Computed values

* IrRh4V [Cmmm, no. 65]: r²SCAN ΔE_hull 0.0 meV atom⁻¹, cohesion energy 5.92 eV/atom, D(E_F) 0.62 per eV per atom, band-structure Sommerfeld coefficient γ_band 8.70 mJ/(mol K²), crystallographic density D_x 13.3 g cm⁻³, spin-orbit-corrected formation energy per atom -0.328 eV/atom
* VTi2 [Cmmm, no. 65]: r²SCAN ΔE_hull 43 meV atom⁻¹, cohesion energy 4.65 eV/atom, D(E_F) 1.18 per eV per atom, band-structure Sommerfeld coefficient γ_band 8.34 mJ/(mol K²), crystallographic density D_x 4.90 g cm⁻³
* MnZn2Al [P4/mmm]: r²SCAN ΔE_hull 0.0 meV atom⁻¹, cohesion energy 2.61 eV/atom, D(E_F) 0.29 per eV per atom, band-structure Sommerfeld coefficient γ_band 2.76 mJ/(mol K²), crystallographic density D_x 6.38 g cm⁻³
* CuAg2SbTe4 [I-42m, no. 121]: r2SCAN+rVV10 ΔE_hull 78 meV atom⁻¹, cohesion energy 2.92 eV/atom, D(E_F) 0.32 per eV per atom, band-structure Sommerfeld coefficient γ_band 6.08 mJ/(mol K²), crystallographic density D_x 6.16 g cm⁻³, spin-orbit-corrected formation energy per atom -0.010 eV/atom